RbCdInI4Br2 [C2] (-1.5% biaxial strain in the (001) plane) was studied in HSE06 hybrid DFT, where its longest center-to-vertex distance in the I coordination polyhedron equals 2.985 Å and its out-of-plane strain normal to (001) equals 1.916 %.